- trigonal KPbCeBr$_6$ (P-31c): r2SCAN+U μ_0M_s 0.033 T
- VFeCo2 (R-3m): r²SCAN μ_0M_s 0.81 T, spin polarization at the Fermi level -69 %
- Gd2Pd6Si (R-3m): r²SCAN μ_0M_s 1.05 T, spin polarization at the Fermi level 2 %
- Zr2Mn3Ni (R-3m): r²SCAN μ_0M_s 0.90 T, spin polarization at the Fermi level -14 %
- CsScPuBr6 (P312): r2SCAN+U μ_0M_s 0.18 T
- Ba2Mg3Zn (R-3m): r²SCAN μ_0M_s 0.028 T, spin polarization at the Fermi level -4 %
- rhombohedral ZrNb$_3$(PO$_4$)$_6$ (R3): r²SCAN μ_0M_s 0.023 T
- tetragonal Li$_2$SrUF$_8$ (I-4): r2SCAN+U μ_0M_s 0.15 T
- Fe2P-type Mn2P (P-62m): r²SCAN μ_0M_s 1.29 T, spin polarization at the Fermi level -33 %
- monoclinic CsRbPuO$_3$ (C2/c): r²SCAN μ_0M_s 0.32 T
- cubic CoIn$_4$ (Im-3m): r²SCAN μ_0M_s 0.13 T, spin polarization at the Fermi level -1 %
- monoclinic K$_2$GdP$_2$S$_7$ (C2): r2SCAN+rVV10 μ_0M_s 0.26 T
- orthorhombic iron tetrafluoride (FeF$_4$) (Fdd2): r2SCAN+U μ_0M_s 0.00 T, E(lowest non-FM order) − E(FM) -9.5 meV per magnetic atom
- FeIr4Zn2Ge (P4/mmm): r²SCAN μ_0M_s 0.48 T, spin polarization at the Fermi level 27 %
- rhombohedral Ba$_4$YPd$_3$O$_{12}$ (R-3m): r²SCAN μ_0M_s 0.039 T, spin polarization at the Fermi level -77 %
- Sr8Pd2Ga (Cm): r²SCAN μ_0M_s 0.024 T, spin polarization at the Fermi level -27 %